1. triclinic Mo$_{2}$W in P$\bar{1}$: r2SCAN+SOC volume of the unit cell (Z = 2) 94.43 Å³
2. orthorhombic Bi$_{3}$PdCa in Amm2: r2SCAN+rVV10 cell volume (10 atoms) 281.6 Å³, volume per atom 28.16 Å³
3. monoclinic Zn$_{2}$K$_{2}$O$_{3}$ in P2$_{1}$/c: r²SCAN unit cell volume (14 atoms) 207.1 Å³
4. Mn3O4 in Pbam: r²SCAN cell volume 140.4 Å³, number of formula units Z 2
5. monoclinic Zn$_{2}$K$_{3}$RbSe$_{4}$ in Cm: MACE-MPA-0+D3(BJ) (machine-learned potential) conventional cell volume 585.5 Å³, number of atoms in the cell 20, volume per atom 29.27 Å³
6. monoclinic NiFe$_{3}$P$_{4}$ in Pm: r²SCAN cell volume V 92.40 Å³, number of atoms in the cell 8
7. wolframite TaInO$_{4}$ in P2/c: optB86b-vdW unit cell volume (12 atoms) 146.8 Å³
8. tetragonal Be$_{15}$Au$_{22}$Ir$_{10}$ in I4/mmm: r²SCAN volume of the conventional unit cell 1283 Å³, number of atoms in the cell 94
9. hexagonal Pt$_{2}$SrRa in P$\bar{6}$m2: r²SCAN volume of the unit cell 119.9 Å³, number of atoms in the cell 4
10. rhombohedral Hg$_{2}$Mg$_{2}$Se$_{3}$Te in R3m: r2SCANh unit cell volume (hexagonal axes, 24 atoms) 704.3 Å³
11. monoclinic HfCu$_{2}$O$_{5}$ in P2$_{1}$/m: r²SCAN unit cell volume (Z = 4) 351.4 Å³
12. rhombohedral AuRb$_{2}$Br in R3m: GGA-PBEsol cell volume (hexagonal axes) 483.6 Å³, number of atoms in the cell 12, volume per atom 40.30 Å³